Calculated properties

- Rh2CoK3Se6 [C2/m]: DFT-r2SCAN minimum cobalt–selenium bond distance d_min 2.45 Å, minimum rhodium–selenium bond distance d_min 2.53 Å, minimum potassium–selenium bond distance d_min 3.21 Å
- PtFe2Ta(100) surface [I-4m2], 3.7 Å thick layer: DFT-PBEsol mean nearest-neighbor separation 2.466 Å, film thickness t from the outermost nuclear positions 1.884 Å, shortest interatomic distance 2.424 Å
- YRbO2 [R-3m], 600 K: DFT-r2SCAN size of cubic forces relative to harmonic forces in per cent for classical thermal motion 25, percent of heat-carrying phonon scattering due to four-phonon processes 20, percentage contribution of tunneling to thermal conductivity 6
- TlSiS3 [P-31m], +1.5% (0001) biaxial strain, out-of-plane dimension fixed: PET-OMAD-S+D3(BJ) (machine-learned potential) energy difference ΔE with respect to the unstrained lattice 3.824 meV atom⁻¹, ⟨σ_∥⟩ (tension positive) 1.931 GPa
- LuY2Mg3N3O3 [C2/m]: DFT-PBEsol electron effective mass m* 0.22 m0
- InHfSc2C [P4/mmm]: DFT-r2SCAN electronic density of states at the Fermi level N(E_F) 0.39 per eV per atom
- Al2CaBa2As4 [C2/m], Ba-on-Ca antisite defect, at the chemical potential limit most favorable to the defect: r2SCAN+rVV10 with HSE06 band edges defect formation energy at mid-gap 0.96 eV
- BiYTe3 [P21/m], 600 K: r2SCAN+rVV10 lattice heat conductivity 0.72 W m-1 K-1, lattice thermal conductivity without isotope scattering 0.72 W m-1 K-1, phonon thermal conductivity for a grain size of 100 nm 0.56 W m-1 K-1, lattice contribution to the thermal diffusivity 0.63 mm²/s, heat capacity at constant volume (C_v) 1.15 MJ/(m³ K), anharmonic linewidth/frequency (heat-capacity-weighted, %) 4.8